Calculated properties

Ag₆Al₅ in Cm | r2SCAN | L* (CIELAB colour) 90 | CIE 1976 a* coordinate 0.00 | b* 2 | metric chroma C*_ab 2
SrCu4SbP2 in P4/mmm | r2SCAN | absorption cross section per unit volume of a small sphere in water from 400 to 700 nm 20 μm²/μm³ | absorption cross section per unit volume of a small sphere in water from 700 to 1350 nm 11 μm²/μm³
Rb₂PbCl₆ in Fm3̄m | r2SCAN + spin-orbit coupling | Seebeck coefficient at zero doping and 900 K with 1/τ(E) ∝ DOS(E) -799 μV/K
BaRhSn₄ in Cmcm | r2SCAN | volume 26.1 A^3/atom
Bi₃In₅S₁₂ in C2/m, missing indium atom, 2c site (0, 0, 0.5) | r2SCAN with HSE06 band edges (remark: further charges may be stable) | (+/3−) defect level above the top of the valence band 0.78 eV | (+/3−) defect level below the bottom of the conduction band 1.31 eV
C₁₉H₁₆N₂O₄ in P1 | r2SCAN+rVV10 | density-of-states mass of conduction electrons 6.4 m₀ | CB effective density of states at 300 K 4.1e+20 cm⁻³ | gap to the next-higher conduction band 1.43 eV | hole effective mass m_h* 6.4 m₀ | density of states effective mass of holes 8.2 m₀ | effective density of states in the valence band at 300 K 5.9e+20 cm⁻³
Ba₄TiRe₂O₁₂ in R3̄m | r2SCAN+U | local magnetic moment on Ti 0.22 Bohr magnetons | local magnetic moment on Re 0.35 Bohr magnetons
Nb₄W₂Mo₃ in I4/mmm, slab: large | r2SCAN (remark: +3.22 eV on another face) | difference in adsorption energies (C minus O) at the r²SCAN level 2.57 eV
CrAl₅ in R3̄c | r2SCAN | average Bader charge of Cr -0.34 e | average Bader charge of Al 0.07 e
BaSiN₂ in I4̄2d | PBEsol | lowest ω_opt(Γ) (< 0 if imaginary) 82.76 1/cm
La₄Ge₂N in P2₁/m | r2SCAN | volume 29.2 A^3/atom
MgHf₂TiN₄ in Imma | r2SCAN | ⟨V_Bader⟩(Mg) 4.6 Å3 | ⟨V_Bader⟩(Hf) 10.5 Å3 | ⟨V_Bader⟩(Ti) 8.4 Å3 | ⟨V_Bader⟩(N) 13.1 Å3
CaLaNi₂Ga₄ in Amm2 | r2SCAN | density of states at the Fermi level 0.52 per eV per atom
BaSrZn₂SiGe in P3m1 | PBEsol | DOS near E_F (about ±0.2 eV) 0.271 states/eV per atom | Voigt–Reuss–Hill shear modulus 36.14 GPa | modulus of elasticity (Hill average) 87.60 GPa | elastic stiffness c11 115.1 GPa | elastic stiffness c12 24.09 GPa | elastic stiffness c13 29.61 GPa
SrYF₅ in C2/c, oxygen at the fluorine position, at (0, 0.88, 0.25) on a 4e lattice site | r2SCAN with HSE06 band edges | zero-phonon line energy E_ZPL for capture of an electron by the defect with charge 0 5.49 eV | Franck–Condon shift for electron capture at charge 0 2.06 eV | avg. phonon energy (e⁻ capture at q = 0) 37 meV | lower bound on the Huang–Rhys factor S for electron capture in charge state 0 55.5 | luminescence peak if a centre of charge 0 captures an electron radiatively 3.42 eV
Zr₆SnSb in Amm2 | r2SCAN | Zr 4d orbital occupancy per atom 3.2 | Zr 4d-band center vs. E_F (occupied states) -1.43 eV | Sn 5s orbital occupancy per atom 1.3 | Sn 5s-band center vs. E_F (occupied states) -8.12 eV | Sn 5p orbital occupancy per atom 3.1 | Sn 5p-band center vs. E_F (occupied states) -2.86 eV
La₃AlSe₆ in Cmc2₁ | r2SCAN and r2SCAN+rVV10 | maximum polar LO phonon wavenumber 381 1/cm
TiRuRhAl in F4̄3m, free holes | HSE06 + spin-orbit coupling | peak τ-scaled power factor σS²/τ at 300 K under the constraint abs(S) ≥ 100 μV K⁻¹ 8.9 ×10¹⁰ W/(m K² s)
wurtzite HgSe in P6₃mc | CAM-B3LYP | calculated band gap 2.05 eV [measured: HgSe (F-43m): band gap 0.0 eV (zero-gap material)]
Ag₅Cr₂F₁₂ in P1̄ | r2SCAN+U | calculated band gap 0.00 eV
IrPd₈ in I4/mmm | SevenNet-0 (machine-learned potential) | Voigt–Reuss–Hill shear modulus 47.19 GPa | modulus of elasticity (Hill average) 129.7 GPa | elastic stiffness c11 253.1 GPa | elastic stiffness c12 100.7 GPa | elastic stiffness c13 156.5 GPa | elastic stiffness c33 206.5 GPa
BaAu₂SnS₄ in C222₁, free holes | HSE06 + spin-orbit coupling | Seebeck coefficient at 600 K and a carrier concentration of 1e+18 cm⁻³ 498 μV/K | Seebeck coefficient at 600 K and a carrier concentration of 1e+19 cm⁻³ 302 μV/K | Seebeck coefficient at 600 K and a carrier concentration of 1e+20 cm⁻³ 128 μV/K
YCoC in P4₂/mmc | r2SCAN | highest magnetic moment on any atom 1.34 Bohr magnetons | saturation magnetisation μ_0M_s 0.00 T | abs((N_↑ − N_↓)/(N_↑ + N_↓)) at E_F 0.00 % | magnetic energy difference ΔE = E_other − E_FM (lowest-energy other order) -70 meV per magnetic atom
Ba3YNb2O9 in P-3m1 | r2SCAN | d_NN(Nb–O) 1.97 Å | d_NN(Y–O) 2.23 Å | d_NN(Ba–O) 2.93 Å
PaSeSBr in P3m1 | r2SCAN+rVV10 | energy above hull (E_hull) 104 meV per atom | E_coh per atom 5.05 eV atom⁻¹ | theoretical density 6.01 g/cm³ | ΔH_f (incl. SOC) -1.530 eV atom⁻¹
NaCrP2Se6 in C2 | r2SCAN + spin-orbit coupling | magneto-crystalline anisotropy energy density K_MCA 0.042 MJ/m³ | magnetic anisotropy ΔE 0.062 meV per magnetic atom | spin magnetization 0.15 T
SrPd₆Si₆ in Ibam | r2SCAN | Pd 4d orbital occupancy per atom 9.3 | Pd 4d-band center vs. E_F (occupied states) -4.04 eV | Si 3p orbital occupancy per atom 2.8 | Si 3p-band center vs. E_F (occupied states) -4.42 eV
K₂TiN₂ in Ibam | r2SCAN | volume 18.4 A^3/atom
Au₃Sn₂Bi₃ in Cmcm | r2SCAN+rVV10 | free-carrier plasma energy without interband screening 4.72 eV | unscreened plasma energy (minimum over polarisation directions) 3.52 eV | lowest plasmon excitation energy 11.97 eV | −Re(ε)/Im(ε) at a wavelength of 633 nm 0.66 | solar absorptance of an opaque sample 26 % | luminous transmittance of a 10 nm thick film 14 %
Bi₃Sb₃Se₄S₂Te₃ in P1 | HSE06+D3 | volume 29.4 A^3/atom
C₁₄H₂₀FNOS in P2₁ | r2SCAN+rVV10 | volume 8.7 A^3/atom
ZnTiF₆ in Fm3̄m, +3% (001) biaxial strain | r2SCAN50 | calculated E_g^dir 10.90 eV